## Cu15Al4Sn (P4/mmm)
DFT (r2SCAN) results
ΔHf: -0.13 eV/atom

## Hf6C2N3 (P-31m)
DFT (r2SCAN) results
remark: metallic, and in good metals electrons carry most of the heat
K/G: 1.55
longitudinal acoustic velocity: 5.65 km s⁻¹
shear sound velocity: 3.33 km s⁻¹
mean sound velocity vm: 3.69 km s⁻¹
θD: 467 K
glass limit of κ_lat: 1.2 W/(m K)

## LaTi0.25Y0.75O3 (Pnma), random solid solution
r2SCAN+U results
ΔHf: -3.76 eV/atom

## AgZnGaTe3 (011) surface (C2221)
r2SCAN+rVV10 results
surface ionization potential: 5.40 eV